First-principles data

At the DFT (PBE) level, Nb₅Si₂B [Ima2] shows a net magnetisation per formula unit of 0.00 μB.

According to DFT (r2SCAN), Rh₃FeMn₂ [P4/mmm] has a magnetic moment of 13.25 μB/formula unit.

According to hybrid DFT (HSE06), NiSr₂O₃Br [P4/nmm] (remark: another spin order may be lower) has a magnetic moment per formula unit of 1.00 μB.

According to DFT (r2SCAN), Ir₄ScLa [F4̄3m] has a total spin moment per formula unit of 0.00 μB.

At the r²SCAN+U level, BiCoO₅As [P1̄] shows a total magnetic moment of 0.00 μB per formula unit.

According to r²SCAN+U, CrMn₇O₁₂ [C2/c] (remark: the magnetic order is undecided) has a net magnetic moment of 31.0 μB/formula unit.

At the DFT (r2SCAN) level, HgPdV₆ [Pm3̄] shows a magnetic moment per formula unit of 0.00 μB.

According to r²SCAN+rVV10, OsTh₂Si₂ [C2/m] has a total spin moment of 0.00 μB per formula unit.

According to hybrid DFT (HSE06), KBa₂O₅As [I4/mcm] has a total magnetization of 0.00 μB per formula unit.

According to r²SCAN+U, Na2MnCl6 [R3] has a net moment per formula unit of 3.00 μB.

At the DFT (r2SCAN) level, CoKSi₂O₆ [C2/c] shows a net moment per formula unit of 0.00 μB.

According to DFT (r2SCAN), Y₂Pm₂O₅Se [P3̄m1] (remark: 4f moments left out) has a magnetic moment of 0.00 μB per formula unit.

At the r²SCAN+rVV10 level, PdNiPt₄Cr₂ [I4/mmm] (remark: another spin order may be lower) shows a total spin moment of 7.27 μB/formula unit.

At the DFT (r2SCAN) level, NbMg₂O₂F₃ [Imm2] shows a net moment per formula unit of 0.00 μB.

According to r²SCAN+rVV10, zirconium monoarsenide [Fm3̄m] has a magnetic moment of 0.00 μB per formula unit.

According to DFT (r2SCAN), RhCo₂Mn₂As [P3̄m1] has a total magnetic moment of 10.00 μB per formula unit.

According to DFT (r2SCAN), Na2PdCl4 [P4/m] has a net moment per formula unit of 0.00 μB.

At the DFT (PBE) level, NbHf₂TiO₈ [Pmmm] (remark: doubtful: the run may have ended in a false, metastable or unconverged electronic or spin state) shows a net magnetic moment of 0.00 μB/formula unit.

At the r²SCANh level, monoclinic BaBiO3 [C2/m] shows a net magnetisation per formula unit of 0.00 μB.

At the DFT (r2SCAN) level, InPt₂Tb [Pnma] (remark: 4f moments left out) shows a total magnetic moment per formula unit of 0.00 μB.

At the PBE+U level, V₃Ca₂Sr₂O₁₀ [I4/mmm] (remark: another spin order may be lower) shows a net moment per formula unit of 2.99 μB.

According to r²SCAN+U, MnCu₃O₆ [P2₁/c] has a total magnetization of 2.0 μB per formula unit.

According to r²SCAN+rVV10, Tl₂Hg₂Ba [P4₂/mnm] has a total magnetic moment of 0.00 μB/formula unit.

At the DFT (PBE) level, Cu₂CeGe₂ [I4/mmm] (remark: other calculations of this phase find no net moment) shows a net magnetic moment of 0.61 μB per formula unit.